{"compound": "CsRbK2OI2", "space_group": "I4mm", "method": "DFT (r2SCAN)", "unit cell volume [Å³]": 544.6, "number of formula units Z": 2}
{"compound": "Ce4PuS10", "space_group": "I4/m", "method": "DFT (r2SCAN)", "unit cell volume [Å³]": 700.2, "number of atoms in the cell": 30}
{"compound": "tetragonal IKO4", "space_group": "I4_1/a, tetragonal", "method": "PET-OMAD-S (machine-learned potential)", "unit cell volume [Å³]": 422.4, "number of formula units Z": 4}
{"compound": "TiRuRhIn", "space_group": "F-43m", "method": "DFT-PBEsol", "unit cell volume (16 atoms) [Å³]": 241.9}
{"compound": "monoclinic CdHg2In3Sb3Te3", "space_group": "Cm, monoclinic", "method": "DFT-PBEsol", "unit cell volume [Å³]": 829.7, "number of formula units Z": 2, "volume per atom [Å³]": 34.57}
{"compound": "Cs2In2(Te4O10)(TeO3)2", "space_group": "P-1", "method": "vdW-DF-cx", "unit cell volume [Å³]": 463.3, "number of atoms in the cell": 26, "volume per atom [Å³]": 17.82}
{"compound": "orthorhombic scandium(III) selenide", "space_group": "Pnma, orthorhombic", "method": "r2SCAN+rVV10", "unit cell volume [Å³]": 421.8, "number of atoms in the cell": 20}
{"compound": "tetragonal Br2ClCsPb", "space_group": "P4/mmm, tetragonal", "method": "WC", "unit cell volume [Å³]": 196.5, "number of formula units Z": 1}